DFT results

r2SCAN+rVV10, without spin-orbit coupling, averaged at 300 K, over all directions run on AlSiP in P3m1 finished: mean hole mass = 0.52 mₑ